We ran PET-MAD-S 1.6 (machine-learned potential) on Rb2ZrI6 (Fm-3m, cubic) and found that its formation energy per atom is -1.57 eV atom⁻¹.
When Mg4IrCu (I422, tetragonal) is calculated with r2SCAN, the L* is 82 and the colour parameter a* is 0.00.
We ran r²SCAN with HSE06 band edges on interstitial F in rutile MgF2 (P42/mnm) (in the growth that favours it most) and found that its formation energy in the +1 charge state with the Fermi level at the valence band maximum is 1.79 eV, its formation energy in the 0 charge state with the Fermi level at the valence band maximum is 2.57 eV and its formation energy in the -1 charge state with the Fermi level at the valence band maximum is 5.77 eV.
We ran r2SCAN on L21 Co2FeGa and found that its F_vib including zero-point energy at 50 K is 40 meV per atom, its F_vib including zero-point energy at 100 K is 39 meV per atom, its F_vib including zero-point energy at 200 K is 27 meV per atom, its F_vib including zero-point energy at 298 K is 4 meV per atom, its F_vib including zero-point energy at 600 K is -105 meV per atom and its F_vib including zero-point energy at 1000 K is -309 meV per atom.
We ran r²SCAN+rVV10 on PtGe2(010) on an As2SO6(001) substrate (remark: this method failed a lab check: work of separation) and found that its interfacial work of separation is 0.30 J/m^2.
We ran r2SCAN on YSc3 (Imm2, orthorhombic) and found that its EFG Vzz (Y) is 1.05 ×10²¹ V/m² and its EFG asymmetry parameter η at the Y site is 0.61.
We ran r²SCAN+rVV10 on Fd-3m MgAl2O4(110) on Fm-3m K2Te(110) and found that its interfacial work of separation is 0.77 J/m^2, its shortest distance across the interface is 2.52 Å and its interface dipole potential step ΔV is 1.43 eV.
We ran r2SCAN on Hf4Mn3Ru (P4/mmm, tetragonal) and found that its Hf 5d PDOS per atom integrated over occupied states is 3.1, its band center ε_5d − EF of occupied Hf states is -2.16 eV, its Mn 3d PDOS per atom integrated over occupied states is 5.9, its band center ε_3d − EF of occupied Mn states is -1.59 eV, its Ru 4d PDOS per atom integrated over occupied states is 7.4 and its band center ε_4d − EF of occupied Ru states is -2.49 eV.